First-principles data

| compound | space group | system | theory | direction-averaged lattice contribution to the thermal conductivity at 300 K [W/mK] | in-plane (⊥ c) lattice thermal conductivity at 300 K [W/mK] | c-axis phonon thermal conductivity κph at T = 300 K [W/mK] | average lattice thermal conductivity of the isotopically pure crystal at 300 K [W/mK] |
|---|---|---|---|---|---|---|---|
| InGaAl2N4 | #166 | at a pressure of 10 GPa | PET-OMAD-S (machine-learned potential) | 14.71 | 17.10 | 9.917 | 14.78 |